DFT results

compound; experiment; method; remark; result
LiB3O5(100) (Pna21)/ZnAl2S4(110) (Fd-3m) heterojunction; -; r2SCAN+rVV10 with HSE06 band edges; -; "valence band offset E_v(LiB3O5) − E_v(ZnAl2S4) -4.22 eV; conduction band offset E_c(LiB3O5) − E_c(ZnAl2S4) 0.78 eV"
Ag2ZnSnS4(001) (I-42m)/CaZrO3(100) (Pnma) heterojunction; -; r2SCAN+rVV10 with HSE06 band edges; -; "valence band offset E_v(Ag2ZnSnS4) − E_v(CaZrO3) 2.51 eV; conduction band offset E_c(Ag2ZnSnS4) − E_c(CaZrO3) -1.80 eV"
Aea2 Si2CN4(100) on P212121 ZnO2H2(001); -; r2SCAN+rVV10 with HSE06 band edges; -; "valence band offset E_v(Si2CN4) − E_v(ZnO2H2) 0.927 eV; conduction band offset E_c(Si2CN4) − E_c(ZnO2H2) 1.77 eV"
F-43m ZnSe(110) on Cc Cu2GeSe3(010); -; r2SCAN+rVV10 with HSE06 band edges; -; "valence band offset E_v(ZnSe) − E_v(Cu2GeSe3) -1.13 eV; conduction band offset E_c(ZnSe) − E_c(Cu2GeSe3) 0.728 eV"
AgInSe2(110) (I-42d)/CdS(110) (F-43m) heterojunction; -; r2SCAN+rVV10 with dielectric-dependent hybrid r2SCAN band edges; not checked against measurements; "valence band offset E_v(AgInSe2) − E_v(CdS) 1.16 eV; conduction band offset E_c(AgInSe2) − E_c(CdS) -0.40 eV"
Bi2Te2Se(0001) (R-3m)/MoO3(100) (Pnma) heterojunction; -; r2SCAN+rVV10 with HSE06 band edges; -; valence band offset E_v(Bi2Te2Se) − E_v(MoO3) 3.01 eV
YBO3(100) (Cmcm)/Sr3BiN(110) (Pm-3m) heterojunction; -; r2SCAN+rVV10 with HSE06 band edges; -; "valence band offset E_v(YBO3) − E_v(Sr3BiN) -4.07 eV; conduction band offset E_c(YBO3) − E_c(Sr3BiN) 2.32 eV"
SrCO3(100) (Pnma)/HfSe2(0001) (P-3m1) heterojunction; -; r2SCAN+rVV10 with HSE06 band edges; -; "valence band offset E_v(SrCO3) − E_v(HfSe2) -1.23 eV; conduction band offset E_c(SrCO3) − E_c(HfSe2) 4.17 eV"
R-3m GeSb2Te4(0001) on P-3m1 SrMg2Bi2(0001); -; r2SCAN+rVV10 with HSE06 band edges; -; "valence band offset E_v(GeSb2Te4) − E_v(SrMg2Bi2) -0.900 eV; conduction band offset E_c(GeSb2Te4) − E_c(SrMg2Bi2) -1.24 eV"
HfZrO4(001) (P-1) [baddeleyite (001)]/LaBO3(101) (Pnma) heterojunction; -; r2SCAN+rVV10 with HSE06 band edges; -; "valence band offset E_v(HfZrO4) − E_v(LaBO3) 0.38 eV; conduction band offset E_c(HfZrO4) − E_c(LaBO3) -0.99 eV"
P63/mmc WS2(0001) on C2/m Zn2V2O7(110); -; r2SCAN+rVV10 with HSE06 band edges; -; "valence band offset E_v(WS2) − E_v(Zn2V2O7) 2.69 eV; conduction band offset E_c(WS2) − E_c(Zn2V2O7) 0.738 eV"
RbAu(110) (Pm-3m)/InSe(0001) (P63/mmc) heterojunction; -; r2SCAN+rVV10 with HSE06 band edges; -; "valence band offset E_v(RbAu) − E_v(InSe) 2.00 eV; conduction band offset E_c(RbAu) − E_c(InSe) 1.06 eV"
BaBr2(001) (Pnma)/SnO2(101) (P42/mnm) heterojunction, lattice match 3; -; r2SCAN+rVV10 with HSE06 band edges; -; "valence band offset E_v(BaBr2) − E_v(SnO2) 1.24 eV; conduction band offset E_c(BaBr2) − E_c(SnO2) 3.58 eV"
Pna21 CdP2(100) on P42/nmc ZrO2(100); -; r2SCAN+rVV10 with HSE06 band edges; -; "valence band offset E_v(CdP2) − E_v(ZrO2) 2.73 eV; conduction band offset E_c(CdP2) − E_c(ZrO2) -0.85 eV"
CuGaSe2(110) (I-42d)/ZnSe(110) (F-43m) heterojunction; the interface of ZnSe with CuGaSe2: valence band offset = 0.6 eV (in size, core-level XPS); r2SCAN+rVV10 with HSE06 band edges; -; valence band offset E_v(CuGaSe2) − E_v(ZnSe) 0.73 eV
SrGd2O4(101) (Pnma)/GeS2(001) (P21/c) heterojunction; -; r2SCAN+rVV10 with HSE06 band edges; 4f levels left out; "valence band offset E_v(SrGd2O4) − E_v(GeS2) 0.08 eV; conduction band offset E_c(SrGd2O4) − E_c(GeS2) 1.71 eV"
CrBr3(0001) (R-3)/Mg2Ge(110) (Fm-3m) heterojunction; -; r2SCAN+rVV10 with HSE06 band edges; -; "valence band offset E_v(CrBr3) − E_v(Mg2Ge) -2.28 eV; conduction band offset E_c(CrBr3) − E_c(Mg2Ge) 0.30 eV"
Rb3AuO(100) (Pm-3m)/Rb2Se3(010) (Cmc21) heterojunction; -; r2SCAN+rVV10 with HSE06 band edges; -; "valence band offset E_v(Rb3AuO) − E_v(Rb2Se3) 0.80 eV; conduction band offset E_c(Rb3AuO) − E_c(Rb2Se3) 0.23 eV"
La2O3(110) (Ia-3)/AlGaAs2(112) (P-4m2) [zincblende (110)] heterojunction; -; r2SCAN+rVV10 with HSE06 band edges; -; "valence band offset E_v(La2O3) − E_v(AlGaAs2) -2.83 eV; conduction band offset E_c(La2O3) − E_c(AlGaAs2) 0.329 eV"
InGaAs2(112) (P-4m2) [zincblende (110)]/CdSnP2(110) (I-42d) heterojunction, lattice match 2; -; r2SCAN+rVV10 with dielectric-dependent hybrid r2SCAN band edges; not checked against measurements; "valence band offset E_v(InGaAs2) − E_v(CdSnP2) 0.42 eV; conduction band offset E_c(InGaAs2) − E_c(CdSnP2) -0.28 eV"
LaYO3(100) (Pnma)/InP(110) (F-43m) heterojunction; -; r2SCAN+rVV10 with HSE06 band edges; -; "valence band offset E_v(LaYO3) − E_v(InP) -1.83 eV; conduction band offset E_c(LaYO3) − E_c(InP) 3.15 eV"
BaO(100) (Fm-3m)/MoSe2(0001) (P63/mmc) heterojunction; -; r2SCAN+rVV10 with HSE06 band edges; -; "valence band offset E_v(BaO) − E_v(MoSe2) 0.232 eV; conduction band offset E_c(BaO) − E_c(MoSe2) 2.06 eV"
Nd2O2S(0001) (P-3m1)/Ca4As2O(101) (I4/mmm) heterojunction; -; r2SCAN+rVV10 with HSE06 band edges; 4f levels left out; "valence band offset E_v(Nd2O2S) − E_v(Ca4As2O) -1.90 eV; conduction band offset E_c(Nd2O2S) − E_c(Ca4As2O) 0.13 eV"
BP(110) (F-43m)/SrTe(100) (Fm-3m) heterojunction; -; r2SCAN+rVV10 with HSE06 band edges; -; "valence band offset E_v(BP) − E_v(SrTe) 0.16 eV; conduction band offset E_c(BP) − E_c(SrTe) -0.09 eV"